First-principles data

NiSn | DFT (r2SCAN) | volume change on forming from the elements -10.73 % | heat of formation -52.64 kJ/mol | energy above competing phases -3.68 kJ/mol | Young's modulus 144.200 GPa | bulk modulus 125.3 GPa | shear modulus 55.1 GPa
AuGa$_2$(s) | DFT (r2SCAN) | volume change on forming from the elements 1.47 % | heat of formation -65.16 kJ/mol | energy above competing phases -23.01 kJ/mol | Young's modulus 52.100 GPa | bulk modulus 86.5 GPa | shear modulus 18.6 GPa